According to r2SCAN, zinc aluminum chromium sulfide (ZnAlCr₄S₈) (F4̄3m) (remark: metallic, and in good metals electrons carry most of the heat) has a bulk-to-shear modulus ratio of 2.02, a v$_l$ of 6.37 km/s, a transverse wave speed c$_T$ of 3.48 km/s, a Debye-averaged speed of sound of 3.88 km/s, a Debye temperature θ$_D$ of 442 K and a lower limit of lattice thermal conductivity of 1.1 W/(m K). At the r2SCAN level, Mo$_2$LaRbO$_8$ (P4/nnc, no. 126) shows a bulk-to-shear modulus ratio of 1.62, a v$_l$ of 4.20 km/s, a transverse wave speed c$_T$ of 2.44 km/s, a Debye-averaged speed of sound of 2.71 km/s, a Debye temperature θ$_D$ of 317 K and a lower limit of lattice thermal conductivity of 0.78 W/(m K).